First-principles data

compound & space group & case & functional & adsorption energy of whole H2 in r2SCAN [eV] \\
\hline
La2GeS & I41/amd & (001) surface & r2SCAN meta-GGA & -0.14 \\